Calculated properties

Crystal & Symmetry & Theory & Plasma energy ħω_p [eV] & v$_F$,rms [×10⁵ m/s] & λ × ρ$_0$ [×10⁻¹⁶ Ω m²] & Smallest intraband plasma frequency [eV] & Largest principal value of ω$_p$ [eV] & ρ$_{0λ}$ along the best axis [×10⁻¹⁶ Ω m²] \\
\hline
La$_3$Rh$_4$Al$_2$ & C2/m, no. 12 & r2SCAN & 3.21 & 3.98 & 20.2 & 2.57 & 3.94 & 15.3 \\